DFT results

r2SCAN run on LiBeAs (P4/nmm) finished: G = 38 GPa, E-modulus = 93 GPa
r2SCAN run on LaCO (C2/m) finished: G = 27.0 GPa, E-modulus = 73.8 GPa, Poisson's ratio ν = 0.37, D_calc = 5.34 g/cc, bulk modulus under hydrostatic loading = 88.4 GPa, AU = 5.1
r²SCAN+rVV10 run on Sn2AsTe (P-3m1) finished: G = 17.4 GPa, E-modulus = 47.3 GPa, Poisson's ratio ν = 0.36, D_calc = 6.72 g/cc, bulk modulus under hydrostatic loading = 56.1 GPa, AU = 0.32
r2SCAN run on ZrIr2Si2 (P4/nmm) finished: G = 65.2 GPa, E-modulus = 178 GPa, Poisson's ratio ν = 0.37, D_calc = 11.2 g/cc, bulk modulus under hydrostatic loading = 222 GPa, AU = 0.29